Calculated properties

Within PET-OMAD-S (machine-learned potential), Sn6Si3Ge (R3m) is found to have a unit-cell volume (hexagonal axes) of 860.5 Å³ and a number of atoms in the cell of 30.